DFT results

[r2SCAN+U] NiGeWO6 (Pnc2): magnetic moment = 0.00 μB per atom